formula & symmetry & theory & result \\
\hline
Cr4MnAl & P4/mmm & DFT (r2SCAN) & energy above hull (E_hull) 64 meV atom⁻¹; atomization energy per atom 3.51 eV atom⁻¹; DOS(E_F) 0.43 per eV per atom; band-structure Sommerfeld coefficient γ_band 6.00 mJ/(mol K²); ρ_calc 5.91 g/cm^3 \\
titanite-type CaSi₂O₅ & C2/c & DFT (r2SCAN) & lattice vibrational entropy at 50 K 2.4 J/(mol K); lattice vibrational entropy at 100 K 15.2 J/(mol K); lattice vibrational entropy at 200 K 56.0 J/(mol K); lattice vibrational entropy at 298 K 99.2 J/(mol K); lattice vibrational entropy at 600 K 205.6 J/(mol K); lattice vibrational entropy at 1000 K 299.2 J/(mol K) \\
Ni₂V₂CaBaSb₄ & C222 & PBEsol+DMFT & Sommerfeld coefficient γ 111.3 mJ/(mol K²) \\
ScNbAs & Pnma & DFT (r2SCAN) & energy above hull (E_hull) 60 meV atom⁻¹; atomization energy per atom 5.45 eV atom⁻¹; DOS(E_F) 0.41 per eV per atom; band-structure Sommerfeld coefficient γ_band 2.94 mJ/(mol K²); ρ_calc 6.43 g/cm^3 \\